First-principles data

Within rev-vdW-DF2, Ti$_2$RhPtZn$_2$ in P-6m2 is found to have a cell volume (6 atoms) of 87.77 Å³. Within DFT-PBEsol, zinc germanium dinitride in R3m is found to have a unit cell volume (hexagonal axes, Z = 3) of 138.3 Å³. Within DFT-PBEsol, UIrGe$_2$ in Immm is found to have a unit-cell volume of 587.6 Å³, a number of formula units Z of 8 and a volume per atom of 18.36 Å³. Zr$_2$Co$_2$Pd in Immm was studied in EAM (force field), where its unit cell volume (Z = 2) equals 165.3 Å³. NaRuO$_3$ in Pnma was studied in DFT-r2SCAN, where its unit cell volume (20 atoms) equals 212.6 Å³. Within PET-OMAD-S (machine-learned potential), MgPbSn$_2$Te$_4$ in P2/m is found to have a unit cell volume (8 atoms) of 243.9 Å³. Within DFT-r2SCAN, CsRb2Bi2Ta3O12 in R-3m is found to have a unit cell volume (hexagonal axes) of 1183 Å³ and a number of atoms in the cell of 60. TaMn$_4$As$_4$F in I-4 was studied in r2SCAN+rVV10, where its volume of the unit cell (Z = 2) equals 434.6 Å³. Within r2SCAN+rVV10, rubidium metavanadate in Pbcm is found to have a conventional cell volume (Z = 4) of 333.0 Å³. RbZn$_2$BO$_3$Cl$_2$ in R32 was studied in DFT-PBE, where its unit cell volume (hexagonal axes, Z = 3) equals 608.8 Å³. Within DFT-HSE06, Sr2PtZnN in P4/mmm is found to have a cell volume V of 113.6 Å³ and a number of atoms in the cell of 5. Within DFT-r2SCAN, BaPdGeSi2 in No. 107 is found to have a conventional cell volume of 206.3 Å³ and a number of atoms in the cell of 10.